* CdSO4(112) slab [Cmcm, #63], terminated by O over O and O, from the bulk band edges: r2SCAN surface ionization energy 8.17 eV
* K3TaNb2(BO3)6(0001) slab [P-1, #2]: r2SCAN surface ionization energy 4.91 eV
* w-BAs(10-10) slab: r2SCAN surface ionization energy 4.82 eV
* T-YTaO4 [I41/a], (001) surface, ending in 2 O over YTa, from the bulk band edges: r2SCAN surface ionization energy 7.84 eV
* alpha-NiMoO4 [C2/m], (001) surface, ending in 2 O over Ni, 2 O (out of 3 O) and 2 Mo, from the bulk band edges: r2SCAN+U surface ionization energy 7.47 eV
* Ba(OH)2·H2O [Pmc21], (120) surface, ending in H over H and Ba, from the bulk band edges: HSE06 surface ionization energy 5.96 eV
* Eu(BH4)2(001) slab [Pbcn, #60], terminated by H over H, from the bulk band edges: HSE06 surface ionization energy 5.82 eV
* Tl2HgSnSe4 [I-42m], (110) surface, ending in half a plane of Tl over Se, from the bulk band edges: r2SCAN+rVV10 surface ionization energy 4.40 eV
* NaCa2Lu2AsSe2S2(31-2) slab [C2/m, #12]: r2SCAN+rVV10 surface ionization energy 4.31 eV
* Rb2ZnI4 [P21/m], (011) surface, ending in Rb over I, from the bulk band edges: r2SCAN+rVV10 surface ionization energy 5.66 eV
* Cu2InBSe4 [I-4], (110) surface, ending in Se over CuIn, from the bulk band edges: r2SCAN surface ionization energy 5.08 eV
* SrGaGeH(10-10) slab [P3m1, #156], terminated by GaH over Ge, from the bulk band edges: r2SCAN surface ionization energy 5.11 eV
* KH [Fm-3m], (210) surface, ending in KH over KH, from the bulk band edges: r2SCAN surface ionization energy 4.10 eV
* CdSnAsP(110) slab [I212121, #24], terminated by CdSnP2 over CdSnAs2, from the bulk band edges: r2SCAN+rVV10 surface ionization energy 5.21 eV
* cadmium tin sulfide (CdSn2S3) [Imm2, #44], nanosheet, 1L: mBEEF surface ionization energy 4.85 eV
* cubic CdSe(110) slab [F-43m, #216], terminated by CdSe over CdSe, from the bulk band edges: HSE06 surface ionization energy 6.26 eV [experiment: CdSe (phase not stated): surface ionisation energy 6.62 eV (single crystal, (110) face, 1x1 surface)]
* sodium indium chloride (Na3InCl6) [P-31c, #163], (10-10) surface, terminated by half a plane of Na over 2 Cl, from the bulk band edges: HSE06 surface ionization energy 8.01 eV
* magnesium tantalum sulfide (MgTa2S4) [Imm2, #44], (010) surface, terminated by 2 S over 2 Ta, from the bulk band edges: r2SCAN surface ionization energy 5.59 eV
* MgCN2 [I-42d], (110) surface, 15.8 Å film: PBEsol (remark: doubtful: the cells may differ in a second way, such as a distortion that only some of them made, so their differences needn't come from the stated change) surface ionization energy 6.35 eV
* CsEuBr3 [Pnma], (010) surface, ending in CsBr over Br, from the bulk band edges: r2SCAN+rVV10 surface ionization energy 2.42 eV
* BaZn(BO3)F(11-22) slab [P-6, #174], terminated by O over O and BaZnBF, from the bulk band edges: r2SCAN surface ionization energy 5.96 eV
* Cd2ZnTe2Se(310) slab [Cmc21, #36], terminated by CdTe over CdZnTeSe, from the bulk band edges: HSE06 surface ionization energy 5.86 eV
* lithium copper oxide (Li5CuO4) [C2/m, #12], (100) surface, 6.7 Å slab: PBEsol surface ionization energy 5.52 eV
* double perovskite Sr2CuWO6(001) slab, terminated by O over 2 Sr, from the bulk band edges: HSE06 surface ionization energy 5.29 eV